V7P4 (C2/m, monoclinic) by r²SCAN -> volume of the conventional unit cell (Z = 4) 556.2 Å³
Mg2Cd2ZnHg3Te8 (Cm) by r²SCAN -> unit cell volume (32 atoms) 1090 Å³
CaOs2O6 (P-31m) by r²SCAN -> unit-cell volume 116.0 Å³, number of atoms in the cell 9, volume per atom 12.89 Å³
ZrNiSi (Imma, orthorhombic) by HSE -> unit-cell volume (Z = 4) 170.9 Å³, volume per atom 14.24 Å³
Sc2RuSn (F-43m, cubic) by r²SCAN -> unit cell volume 292.2 Å³, number of atoms in the cell 16, volume per atom 18.26 Å³
Sr3Al2MoO9 (P-3m1, trigonal) by GGA-PBEsol -> volume of the conventional unit cell (Z = 1) 168.4 Å³
C16H12O9 (P-1, triclinic) by r²SCAN+rVV10 -> cell volume V 721.5 Å³, number of atoms in the cell 74, volume per atom 9.750 Å³
Bi3AlO6 (P1, triclinic) by r²SCANh -> cell volume V (Z = 2) 317.0 Å³
CoCu3Al4 (P4/mmm, tetragonal) by r²SCAN -> unit-cell volume 100.3 Å³, number of atoms in the cell 8, volume per atom 12.53 Å³
YMnB2 (Pnma, orthorhombic) by r²SCAN -> volume of the unit cell (16 atoms) 199.4 Å³, volume per atom 12.46 Å³
Cu2HgSnTe3Se (Cm, monoclinic) by r²SCAN+rVV10 -> conventional cell volume 453.0 Å³, number of atoms in the cell 16
stishovite (SiO2) (P42/mnm) by CHGNet 0.3.0 (machine-learned potential) -> unit-cell volume (Z = 2) 48.23 Å³, volume per atom 8.038 Å³
ReO3-type aluminum fluoride by GGA-PBEsol -> unit cell volume 47.68 Å³, number of atoms in the cell 4
zinc metaphosphate (P21, monoclinic) by r²SCAN -> volume of the conventional unit cell (Z = 2) 284.8 Å³, volume per atom 15.82 Å³
NaSrSb (F-43m, cubic) by r²SCAN -> unit cell volume (Z = 4) 445.9 Å³
PtCu2Al (C2/m, monoclinic) by GGA-PBEsol -> unit-cell volume (8 atoms) 103.7 Å³
SrMn2C2 (I4/mmm, tetragonal) by SevenNet-l3i5 (machine-learned potential) -> unit cell volume 130.8 Å³, number of atoms in the cell 10
Hf2Ti4AgSb (Pm) by PET-OMat-S (machine-learned potential) -> unit cell volume 150.0 Å³, number of formula units Z 1
dicopper tin trisulfide (Imm2, orthorhombic) by GGA-PBEsol -> unit cell volume (12 atoms) 234.3 Å³
Ag2LiSb (P63/mmc, hexagonal) by HSE -> conventional cell volume (Z = 2) 163.2 Å³, volume per atom 20.39 Å³
Cs2TiOF4 (Cmcm) by r²SCAN -> conventional cell volume 669.8 Å³, number of formula units Z 4
Ca2Sn3O8 (C2/m) by r²SCAN -> volume of the unit cell (26 atoms) 360.4 Å³
LaLu3Cr4C2Si4 (Amm2, orthorhombic) by GGA-PBEsol -> unit cell volume (28 atoms) 437.2 Å³, volume per atom 15.61 Å³
AgAl5 (P4/mmm, tetragonal) by MACE-MPA-0 (machine-learned potential) -> volume of the unit cell (6 atoms) 99.59 Å³
monoclinic CoSb2 (P21/c) by r²SCAN -> cell volume (Z = 4) 240.8 Å³
orthorhombic yttrium nickelate by r²SCAN -> volume of the conventional unit cell 210.2 Å³, number of atoms in the cell 20, volume per atom 10.51 Å³
cesium aluminate (Fd-3m, cubic) by PW91 -> cell volume (32 atoms) 555.0 Å³
CdBe2SeS2 (Cc, monoclinic) by r²SCAN -> unit cell volume (Z = 4) 441.4 Å³
Nb4Rh4SbAs3 (P-43m, cubic) by optB88-vdW -> conventional cell volume 223.7 Å³, number of atoms in the cell 12, volume per atom 18.64 Å³
Ti3Co2NiCuIn (Pmm2, orthorhombic) by r²SCAN -> cell volume 112.0 Å³, number of formula units Z 1, volume per atom 14.00 Å³
CuPt-ordered InGaP2 by HSE -> volume of the unit cell (hexagonal axes, 12 atoms) 276.0 Å³
KMnMoO4F (C2/c, monoclinic) by r²SCAN -> conventional cell volume 509.8 Å³, number of atoms in the cell 32